First-principles data

Crystal, Symmetry, System, Functional, Result, experiment
CaF2-type PtAl2, -, -, PBEsol, lowest zone-center optical phonon frequency (negative if imaginary) 239.9 cm-1; directionally averaged linear coefficient of thermal expansion (CTE) at 300 K 8.117 ×10⁻⁶ K⁻¹; Grüneisen γ(300 K) 1.528; constant-pressure heat capacity (Cp) at 300 K 69.48 J/(mol K); 298.15 K entropy 87.90 J/(mol K), -
α-Bi, -, 2 GPa, PBEsol, lowest zone-center optical phonon frequency (negative if imaginary) 61.03 cm-1; directionally averaged linear coefficient of thermal expansion (CTE) at 300 K 5.727 ×10⁻⁶ K⁻¹; Grüneisen γ(300 K) 0.685; constant-pressure heat capacity (Cp) at 300 K 24.92 J/(mol K); 298.15 K entropy 54.89 J/(mol K), "Bi (R-3m) at ambient pressure: linear thermal expansion coefficient = 14 10⁻⁶/K (293 K), Grüneisen parameter = 1.1, heat capacity = 26 J/(mol K) (273 to 373 K, mean over range), standard entropy = 56.53 J/(mol K) (298 K)"
trigonal MgBe2P2, P-3m1, -, "r2SCAN+rVV10, harmonic", "first phonon band gap edge ratio from r2SCAN (upper/lower, 1 when there is no gap) 1.09; r2SCAN ZPE 62.1 meV atom⁻¹; S_vib(298 K, r2SCAN) 92.0 J/(mol K)", -
Heusler ZrNi2In, Fm-3m, -, PET-OMAD-S (machine-learned potential), lowest zone-center optical phonon frequency (negative if imaginary) 109.4 cm-1; directionally averaged linear coefficient of thermal expansion (CTE) at 300 K 13.55 ×10⁻⁶ K⁻¹; Grüneisen γ(300 K) 2.226; constant-pressure heat capacity (Cp) at 300 K 98.28 J/(mol K); 298.15 K entropy 147.76 J/(mol K), -
AgVO3, R-3, -, "r2SCAN+U, harmonic", "upper limit over lower limit of the lowest-frequency gap in the r2SCAN+U phonon spectrum (set to 1 without a gap) 1.03; r2SCAN+U ZPE 63.3 meV atom⁻¹; S_vib (298 K, r2SCAN+U) 114.5 J/(mol K); CV at 298 K (harmonic, r²SCAN+U) 96.5 J/(mol K)", -
cubic perovskite CaNiH3, -, at: R, "r2SCAN, harmonic", "first phonon band gap edge ratio from r2SCAN (upper/lower, 1 when there is no gap) 2.69; r2SCAN ZPE 120.7 meV atom⁻¹; S_vib(298 K, r2SCAN) 64.5 J/(mol K); ω_tilt of the octahedra in r2SCAN (< 0 if imaginary) 695 cm-1; frequency of the softest phonon at R from r2SCAN DFT (negative if the mode is unstable) 193 cm-1", -
tetragonal HfZr2N3, I4/mmm, -, PET-OMAD-S (machine-learned potential), lowest zone-center optical phonon frequency (negative if imaginary) 136.6 cm-1; directionally averaged linear coefficient of thermal expansion (CTE) at 300 K 6.708 ×10⁻⁶ K⁻¹; Grüneisen γ(300 K) 1.834; constant-pressure heat capacity (Cp) at 300 K 118.50 J/(mol K); 298.15 K entropy 121.38 J/(mol K), -
tetragonal MoGaB, I4_1/amd, -, "PBEsol, quasi-harmonic to first order, at constant pressure, with the electrons' part, if any", heat capacity at constant pressure at 300 K by PBEsol 62.1 J/(mol K), -